Calculated properties

Task: estimate the r2SCAN with HSE06 band edges result for orthorhombic Li14O14Pb3Rb2 (Immm).
Answer: n-type doping limit below the CBM 0.42 eV